Simulation summary

[vdW-DF-cx] AlLa3Y2 [P4/mmm], on the lattice of MgLa3Y2: density of states within about 0.2 eV of the Fermi level = 1.412 states/eV per atom
[r2SCAN+rVV10] triclinic YVSe4 [P-1]: mean on site force constant (Y) = 111 N/m, mean on site force constant (V) = 343 N/m, mean on site force constant (Se) = 121 N/m
[r2SCAN meta-GGA] cubic yttrium ruthenate [Fd-3m], -0.5% uniaxial strain along [001]: density = 6.239 g/cm³, mean distance to the nearest neighbour = 2.055 Å, shortest distance from Y to its first shell of neighbours = 2.199 Å, longest distance from Y to its first shell of neighbours = 2.442 Å, mean transverse strain = 0.151 %
[HSE06 hybrid DFT] rhombohedral CaLaPS [R3m]: computed band gap = 1.4 eV
[r2SCAN with HSE06 band edges] α-NaFeO2-type SrHfN2 [R-3m], Nb on Hf's site (remark: further charges may be stable): transition level above valence band (+1/0) = 1.19 eV, transition level below conduction band (+1/0) = 0.00 eV
[r2SCAN+rVV10] C6H3F3 [C2/c]: mean Bader charge (C) = 0.29 e, mean Bader charge (H) = 0.10 e, mean Bader charge (F) = -0.68 e
[r2SCAN meta-GGA] triclinic Ba3Nb2O2(PO4)4 [P-1]: gap slope with pressure = 35.5 meV/GPa, computed gap slope with log volume = -1.81 eV, computed least direct gap slope with log volume = -1.64 eV, hydrostatic bulk modulus = 51.1 GPa
[r2SCAN+SOC] Cu3PO4 [P-43m], holes (remark: The undoped crystal's own electrons and holes change the coefficient by 10 μV/K or more up to 10²¹ per cm³ at 300 K, up to 10²¹ at 600 K and up to 10²¹ at 900 K, and the second set's often at heavier doping and lower temperature too. Those values, of which some even have their sign reversed, hang on the overlap, and on giving electrons and holes the same relaxation time. r2SCAN can close a real gap. HSE06 gives these bands a gap of 1.15 eV): Seebeck coefficient at 900 K (doping 1e+18 per cm³) = -20 μV/K, Seebeck coefficient at 900 K (doping 1e+19 per cm³) = -20 μV/K, Seebeck coefficient at 900 K (doping 1e+20 per cm³) = -17 μV/K, Seebeck coefficient at 900 K (doping 1e+21 per cm³) = 12 μV/K